Calculated properties

At the r²SCAN+rVV10 level, K4Br3Cl (space group Cmmm, orthorhombic) shows an E_above_hull of 4 meV atom⁻¹, a cohesive energy of the solid of 3.23 eV atom⁻¹ and a mass density of 2.65 g/cm3.

According to r2SCAN, layered LiNbO2 has a largest principal value of the r2SCAN BTE lattice thermal conductivity tensor at 300 K of 27.82 W m⁻¹ K⁻¹.

According to r2SCAN, Cu2Zn5Ga12 (space group C2/m, monoclinic) has a number of electrons in occupied 3d states per Cu atom of 9.7, a mean energy of the filled copper 3d states measured from the Fermi level of -3.84 eV, a number of electrons in occupied 3d states per Zn atom of 9.9, a mean energy of the filled zinc 3d states measured from the Fermi level of -7.88 eV, a number of electrons in occupied 4s states per Ga atom of 1.2 and a mean energy of the filled gallium 4s states measured from the Fermi level of -6.45 eV.

According to r²SCAN shifted to the HSE06 gap, CeCuOS (space group P4/nmm, tetragonal) has a static index of refraction (electronic only) of 2.41, a high-frequency dielectric constant of 5.80, a n at 589 nm of 2.54, a zero-frequency electronic birefringence Δn(0) of 0.103, a Δn at 589 nm of 0.150 and a threshold energy for direct absorption of 1 per micrometer of 2.54 eV.

According to r²SCAN+U, V4O5F7 (space group P1, triclinic) has an elastic stiffness constant C24 of 5.1 GPa, an elastic stiffness constant C25 of 0.0 GPa, an elastic stiffness constant C26 of -1.5 GPa, an elastic stiffness constant C34 of 8.8 GPa, an elastic stiffness constant C35 of 0.5 GPa and an elastic stiffness constant C36 of -0.2 GPa.

At the r2SCAN level, TaFeNiAl (space group F-43m) shows an average atomic basin volume of tantalum from Bader analysis of 14.1 Å3, an average atomic basin volume of iron from Bader analysis of 16.0 Å3, an average atomic basin volume of nickel from Bader analysis of 15.5 Å3 and an average atomic basin volume of aluminum from Bader analysis of 7.1 Å3.

According to LDA, gamma-MoNi3 has an average DOS within approximately ±0.2 eV of the Fermi level of 0.781 states/eV per atom.

According to r²SCAN+rVV10, In3PS3 (space group Cm, monoclinic) has a bulk elastic modulus of 36 GPa.